Ag<sub>5</sub>Zn in P-6m2, No. 187; PET-MAD-S 1.6 (machine-learned potential); volume of the conventional unit cell: 101.4 Å³; number of atoms in the cell: 6
YNiC<sub>2</sub> in Amm2, No. 38; revPBE+D3; volume of the conventional unit cell: 94.48 Å³; number of atoms in the cell: 8; volume per atom: 11.81 Å³
Yb<sub>3</sub>AgHg<sub>2</sub>Ge<sub>3</sub> in Amm2, No. 38; MACE-MPA-0 (machine-learned potential); volume of the conventional unit cell (18 atoms): 405.1 Å³
HfAgCu in P4/mmm; r²SCAN; volume of the conventional unit cell: 99.86 Å³; number of atoms in the cell: 6; volume per atom: 16.64 Å³
B4 MgSe; PBE; volume of the conventional unit cell (Z = 2): 107.7 Å³; volume per atom: 26.93 Å³
SrZnGe in P6<sub>3</sub>/mmc, No. 194; r²SCAN; volume of the conventional unit cell: 146.6 Å³; number of formula units Z: 2; volume per atom: 24.44 Å³
MnFe<sub>2</sub>Sn<sub>3</sub> in Cmmm, No. 65; PBEsol; volume of the conventional unit cell: 207.4 Å³; number of atoms in the cell: 12
W<sub>2</sub>Nb<sub>3</sub>Ni in Pmmm, No. 47; PET-OMat-S (machine-learned potential); volume of the conventional unit cell: 100.2 Å³; number of atoms in the cell: 6